Formula & Symmetry & Theory & Result \\
\hline
Cs5AgCl4 & I4/mmm & HSE06 & volume of the conventional unit cell 922.8 Å³; number of formula units Z 2 \\
B2 NiMn & No. 221 & MEAM (force field) & unit cell volume 23.36 Å³; number of formula units Z 1 \\
BSb & No. 216 & r²SCAN0 & conventional cell volume 141.9 Å³; number of formula units Z 4 \\
ScV$_{2}$N$_{2}$Br & No. 187 & PW91 & unit cell volume (Z = 1) 79.23 Å³ \\